DFT results

Crystal	Symmetry	Theory	Remark	Result
antiperovskite Rb3AuO	-	HSE06 + SOC	-	Seebeck coefficient at zero doping and 600 K with 1/τ(E) ∝ DOS(E) -792 μV/K; Seebeck coefficient at zero doping and 900 K with 1/τ(E) ∝ DOS(E) -532 μV/K
kiddcreekite (Cu6SnWS8)	-	r²SCAN + SOC	The undoped crystal's own electrons and holes change the coefficient by 10 μV/K or more up to 10¹⁸ per cm³ at 600 K and up to 10¹⁹ at 900 K, and the second set's often at heavier doping and lower temperature too. Those values hang on the gap, and on giving electrons and holes the same relaxation time. r2SCAN usually makes a gap too narrow. HSE06 gives these bands a gap of 1.60 eV	Seebeck coefficient at zero doping and 600 K with 1/τ(E) ∝ DOS(E) -612 μV/K; Seebeck coefficient at zero doping and 900 K with 1/τ(E) ∝ DOS(E) -410 μV/K
Ag1 Ga1 O4 Zn2	I-42m, No. 121	HSE06 + SOC	-	Seebeck coefficient at zero doping and 900 K with 1/τ(E) ∝ DOS(E) -834 μV/K
Ge2TeS	P21/m	HSE06 + SOC	-	Seebeck coefficient at zero doping and 600 K with 1/τ(E) ∝ DOS(E) 251 μV/K; Seebeck coefficient at zero doping and 900 K with 1/τ(E) ∝ DOS(E) 116 μV/K
2H-WS2	P6_3/mmc, No. 194	r²SCAN + SOC	The undoped crystal's own electrons and holes change the coefficient by 10 μV/K or more up to 10¹⁸ per cm³ at 900 K, and the second set's often at heavier doping and lower temperature too. Those values hang on the gap, and on giving electrons and holes the same relaxation time. r2SCAN usually makes a gap too narrow. HSE06 gives these bands a gap of 1.60 eV	Seebeck coefficient at zero doping and 600 K with 1/τ(E) ∝ DOS(E) 817 μV/K; Seebeck coefficient at zero doping and 900 K with 1/τ(E) ∝ DOS(E) 572 μV/K
La2 N6 Sr1 Ta2	I4/mmm, No. 139	HSE06 + SOC	-	Seebeck coefficient at zero doping and 900 K with 1/τ(E) ∝ DOS(E) -72 μV/K
As4 Ca1 In2 Sr2	C2/m, No. 12	r²SCAN + SOC	The undoped crystal's own electrons and holes change the coefficient by 10 μV/K or more up to 10¹⁸ per cm³ at 600 K and up to 10¹⁹ at 900 K, and the second set's often at heavier doping and lower temperature too. Those values, of which some even have their sign reversed, hang on the gap, and on giving electrons and holes the same relaxation time. r2SCAN usually makes a gap too narrow. HSE06 gives these bands a gap of 0.73 eV	Seebeck coefficient at zero doping and 300 K with 1/τ(E) ∝ DOS(E) -623 μV/K; Seebeck coefficient at zero doping and 600 K with 1/τ(E) ∝ DOS(E) -314 μV/K; Seebeck coefficient at zero doping and 900 K with 1/τ(E) ∝ DOS(E) -207 μV/K
Hf1 S1 Se1	P3m1, No. 156	HSE06 + SOC	-	Seebeck coefficient at zero doping and 900 K with 1/τ(E) ∝ DOS(E) 545 μV/K
Sc2 Sn1 Te4	C2/m, No. 12	HSE06 + SOC	-	Seebeck coefficient at zero doping and 300 K with 1/τ(E) ∝ DOS(E) 123 μV/K; Seebeck coefficient at zero doping and 600 K with 1/τ(E) ∝ DOS(E) 119 μV/K; Seebeck coefficient at zero doping and 900 K with 1/τ(E) ∝ DOS(E) 110 μV/K
PdSe2	C2/c	HSE06 + SOC	-	Seebeck coefficient at zero doping and 600 K with 1/τ(E) ∝ DOS(E) -550 μV/K; Seebeck coefficient at zero doping and 900 K with 1/τ(E) ∝ DOS(E) -382 μV/K
Ba3 C3 N3 Rh1	P6_3/m, No. 176	HSE06 + SOC	-	Seebeck coefficient at zero doping and 600 K with 1/τ(E) ∝ DOS(E) -783 μV/K; Seebeck coefficient at zero doping and 900 K with 1/τ(E) ∝ DOS(E) -522 μV/K
Cu1 Lu1 S3 Sr1	Cmcm, No. 63	r²SCAN + SOC	-	Seebeck coefficient at zero doping and 900 K with 1/τ(E) ∝ DOS(E) -801 μV/K